1. monoclinic Zr<sub>4</sub>GeTe<sub>5</sub> in No. 12: r²SCAN+rVV10 intensity reflection coefficient at 450 nm 32 %, intensity reflection coefficient at 550 nm 39 %, intensity reflection coefficient at 633 nm 41 %, intensity reflection coefficient at 650 nm 42 %
2. monoclinic C<sub>9</sub>H<sub>15</sub>NO<sub>7</sub> in No. 9: r²SCAN+rVV10 hole effective mass at 17° from the normal to the ab plane 4.4 m_e, b-axis hole effective mass 7.7 m_e, hole effective mass at 17° from the a axis 21 m_e
3. cubic La<sub>2</sub>O<sub>3</sub>(110)/cubic CdS(110): r²SCAN+rVV10 work per unit area to separate the interface into two free surfaces 1.16 J m⁻², closest atomic contact across the interface 2.17 Å, potential step due to the interface dipole -2.46 eV
4. BaSr3Ca2Mo2O12 in R3m, holes: r²SCAN + SOC maximum power factor per unit relaxation time (PF/τ) at 300 K 27 ×10¹⁰ W/(m K² s), maximum power factor per unit relaxation time (PF/τ) at 600 K 43 ×10¹⁰ W/(m K² s), maximum power factor per unit relaxation time (PF/τ) at 900 K 50 ×10¹⁰ W/(m K² s)
5. LiMg2Ga in Fm-3m, dilute Al solute: r2SCAN (remark: it replaces Ga; with a chemical potential of -0.6 eV for the replaced atom) heat of solution ΔH<sub>sol</sub> from the pure element -0.07 eV
6. orthorhombic ErCr<sub>6</sub>Ge<sub>6</sub> in No. 38: r2SCAN single-crystal elastic constant C44 81.7 GPa, single-crystal elastic constant C55 87.6 GPa, single-crystal elastic constant C66 87.2 GPa
7. SnO<sub>2</sub>(100)/LaScO<sub>3</sub>(100): r²SCAN+rVV10 work per unit area to separate the interface into two free surfaces 2.35 J m⁻², closest atomic contact across the interface 2.01 Å, potential step due to the interface dipole 1.52 eV
8. orthorhombic Mg<sub>2</sub>ZnS<sub>2</sub>Se in No. 36: PBEsol E<sub>f</sub> -1.15 eV/atom
9. tetragonal ZnMn<sub>2</sub>F<sub>6</sub> in No. 136: r²SCAN+U mean specific surface energy of the Wulff polyhedron 0.61 J m⁻², dominant facet family's share of the equilibrium crystal shape (ECS) area 46 %, degree of flatness of the equilibrium particle shape 1, Wulff shape elongation 1.045, Wulff shape sphericity Ψ 0.93, E<sub>f</sub> of a 5 nm nanoparticle -2.772 eV/atom
10. BaRuO3 in P3m1: r²SCAN and PBEsol+U static dielectric constant 29.5
11. monoclinic K<sub>2</sub>Tl<sub>2</sub>IrO<sub>6</sub> in No. 12: r2SCAN net magnetic moment μ 0.09 μ_B/atom
12. hexagonal Gd<sub>3</sub>CuSiS<sub>7</sub> in No. 173, temperature: 300 K: r2SCAN cubic anharmonic force as a percentage of the harmonic force at classical thermal displacements 16, 4ph percentage of the scattering rate of heat-carrying modes 5, percentage of lattice thermal conductivity from wave-like tunnelling 8
13. hexagonal TiNiGe in No. 189, pressure: 20 GPa: PBEsol density of states N(E) averaged over approximately E<sub>F</sub> ± 0.2 eV 0.614 states/eV per atom
14. tetragonal Nb<sub>5</sub>CrRu<sub>10</sub>B<sub>4</sub> in No. 83: r2SCAN Nb 4d contribution to N(E<sub>F</sub>) in states per eV per Nb atom 0.40, Cr 3d contribution to N(E<sub>F</sub>) in states per eV per Cr atom 1.01, Ru 4d contribution to N(E<sub>F</sub>) in states per eV per Ru atom 0.24, B 2p contribution to N(E<sub>F</sub>) in states per eV per B atom 0.061
15. AlW(BO3)2 in R-3: r²SCAN+U net magnetic moment μ 0.00 μ_B/atom
16. monoclinic SnMoO<sub>2</sub> in No. 13: r²SCAN+U (remark: metallic, and in good metals electrons carry most of the heat) Pugh's ductility index (B/G) 3.13, longitudinal elastic wave velocity (v<sub>l</sub>) 5.14 km s⁻¹, shear wave velocity 2.43 km s⁻¹, Debye-averaged speed of sound 2.74 km s⁻¹, θ<sub>D</sub> 329 K, minimal lattice thermal conductivity (k<sub>min</sub>) 0.91 W/m-K
17. hexagonal Ba<sub>2</sub>Mn<sub>2</sub>Sb<sub>2</sub>O in No. 194: r²SCAN+rVV10 pressure coefficient of the band gap dE_g/dP -17.7 meV/GPa, theoretical V(dE_g/dV) 0.86 eV, theoretical derivative of the smallest direct gap with respect to ln V -0.43 eV, volume scaling exponent of the magnetic moment 0.15, bulk modulus (K) 48.9 GPa
18. monoclinic RhRuS<sub>4</sub> in No. 14: HSE06 largest magnitude of the magnetisation integrated over one Rh-centred atomic sphere 0.57 μB
19. triclinic KCr<sub>2</sub>SnO<sub>8</sub> in No. 1, 119Sn Mössbauer spectroscopy: r2SCAN chemical isomer shift of tin relative to SnO<sub>2</sub> or CaSnO<sub>3</sub> 0.18 mm/s, Sn quadrupole splitting -0.23 mm/s, principal component of the electric field gradient at the tin site 2.61 ×10²¹ V/m², Sn-site field-gradient asymmetry parameter 0.69
20. monoclinic CuOsCl<sub>6</sub> in No. 12: r²SCAN+U+rVV10 average QTAIM atomic volume of Cu 11.2 Å³, average QTAIM atomic volume of Os 13.9 Å³, average QTAIM atomic volume of Cl 26.2 Å³
21. rock salt CaSe, +0.5% [111] uniaxial strain: PBEsol mean atomic volume 25.3 Å³ per atom
22. cotunnite HfO<sub>2</sub> in No. 62: r²SCAN shifted to the HSE06 gap refractive index along the a axis at 589 nm 2.27, real part of the refractive index for E ∥ b at 589 nm 2.24, refractive index at 589 nm for light polarized along c 2.27; vs measured: HfO2 (phase not stated): refractive index 1.95 (infrared)
23. hexagonal BaGe<sub>3</sub> in No. 194: r2SCAN unscreened plasma frequency 5.70 eV, r.m.s. Fermi speed 10.8 ×10⁵ m/s, bulk resistivity × electron mean free path 18.4 ×10⁻¹⁶ Ω m², minimum unscreened plasma frequency 2.48 eV, largest principal value of ω<sub>p</sub> 9.23 eV, ρ × λ (best axis) 8.21 ×10⁻¹⁶ Ω m²
24. C10H14N2NiO6 in P21: r²SCAN+rVV10 first-neighbor distance r(H–O) 0.97 Å, first-neighbor distance r(N–H) 1.03 Å, first-neighbor distance r(H–C) 1.08 Å, first-neighbor distance r(C–O) 1.24 Å, first-neighbor distance r(N–C) 1.34 Å, shortest C–C distance 1.38 Å
25. trigonal Ba<sub>2</sub>Pt in No. 164: r²SCAN+rVV10 N(E<sub>F</sub>) including spin-orbit coupling 0.45 per eV per atom
26. Rb2ZrTe3 in P21/c: r²SCAN+rVV10 compression modulus 16 GPa
27. monoclinic SrIr<sub>2</sub>Sb<sub>2</sub> in No. 11: r2SCAN N(E<sub>F</sub>) 0.50 per eV per atom
28. monoclinic ThB<sub>2</sub>O<sub>5</sub> in No. 15, temperature: 300 K: r2SCAN volumetric heat capacity at constant volume 2.05 MJ/(m³ K)
29. BiF3 in Imm2: r²SCAN+rVV10 CBM effective mass 1.20 m_e
30. amorphous Si80Mg20 oxynitride with 16% N: r²SCAN with HSE06's shift (remark: a learned potential made the glass) theoretical Tauc gap energy E<sub>T</sub> 5.95 eV, refractive index at 633 nm 1.604
31. LaAuSbS in R-3m: r²SCAN+rVV10 modulus of the antimony nuclear quadrupole coupling e²Qq/h 250 MHz, highest pure quadrupole resonance frequency of antimony 74.9 MHz, principal component of the electric field gradient at the sulfur site 0.47 ×10²¹ V/m², S-site field-gradient asymmetry parameter 0.00, modulus of the sulfur nuclear quadrupole coupling e²Qq/h 0.795 MHz, highest pure quadrupole resonance frequency of sulfur 0.397 MHz
32. tetragonal CoRh<sub>5</sub>Al<sub>4</sub> in No. 123: r2SCAN E<sub>f</sub> -0.92 eV/atom